Calculated properties

V$_3$As$_2$ (P4/m), (110) surface, top layer 2 As, then 2 V and, on the other side, top layer 2 V, then 2 As
functional: r2SCAN
mean surface excess energy per unit area: 1.41 J/m2
half the trace of the mean surface stress tensor (tensile positive): -0.6 N/m

Sc$_6$Pd$_7$Al$_{16}$ (Fm$\bar{3}$m), (110) surface, top layer a half-occupied layer of Al, then 2 Sc and, on the other side, top layer a half-occupied layer of Al, then Sc$_2$Pd$_3$Al$_8$
functional: r2SCAN
mean surface excess energy per unit area: 1.50 J/m2
half the trace of the mean surface stress tensor (tensile positive): 1.8 N/m

AgCuHgSnTe$_4$ (I$\bar{4}$), (101) surface, top layer Ag, then Te and Hg and, on the other side, top layer Te, then Sn
functional: r²SCAN+rVV10
mean surface excess energy per unit area: 0.51 J/m2
half the trace of the mean surface stress tensor (tensile positive): 0.2 N/m

Ti$_6$ON$_2$ (P$\bar{3}$1m), (10$\bar{1}$0) surface, top layer Ti$_2$N, then Ti$_2$N and, on the other side, top layer Ti$_2$O, then Ti$_2$N
functional: r2SCAN
mean surface excess energy per unit area: 2.44 J/m2
half the trace of the mean surface stress tensor (tensile positive): 1.3 N/m

Hf$_4$N (Pm$\bar{3}$m), (110) surface, top layer Hf$_2$N, then 2 Hf and, on the other side, top layer 2 Hf, then Hf$_2$N
functional: r2SCAN
mean surface excess energy per unit area: 2.42 J/m2
half the trace of the mean surface stress tensor (tensile positive): 1.6 N/m

ordered Zr$_{0.75}$Ti$_{0.25}$O$_2$ (I$\bar{4}$2m), (001) surface, top layer 2 O, then ZrTi and, on the other side, top layer 2 O, then 2 Zr
functional: r2SCAN
mean surface excess energy per unit area: 1.29 J/m2
offset of occupied surface levels above the VB edge: 0.42 eV
half the trace of the mean surface stress tensor (tensile positive): 2.7 N/m

BiInTe$_2$ (R3m), (10$\bar{1}$1) surface, top layer Te, then In and, on the other side, top layer Te, then Bi
functional: r²SCAN+rVV10
mean surface excess energy per unit area: 0.44 J/m2
half the trace of the mean surface stress tensor (tensile positive): 0.5 N/m

CaIr$_2$P$_2$ (P3$_2$21), (0001) surface, top layer P, then CaIr and, on the other side, top layer Ir, then P
functional: r2SCAN
mean surface excess energy per unit area: 1.56 J/m2
half the trace of the mean surface stress tensor (tensile positive): 0.7 N/m

Zr$_6$CuBi$_2$ (P$\bar{6}$2m), (11$\bar{2}$0) surface, top layer Zr, then 2 Zr and, on the other side, top layer 2 Zr, then CuBi$_2$
functional: r2SCAN
mean surface excess energy per unit area: 1.45 J/m2
half the trace of the mean surface stress tensor (tensile positive): 0.8 N/m

ZnCr$_2$SnO$_6$ (R3), (11$\bar{2}$0) surface, top layer O, then O, O and ZnCr$_2$Sn
functional: r²SCAN+U
mean surface excess energy per unit area: 1.80 J/m2
offset of occupied surface levels above the VB edge: 0.83 eV
offset of the empty surface band minimum below the bulk CBM: 0.80 eV
half the trace of the mean surface stress tensor (tensile positive): 2.4 N/m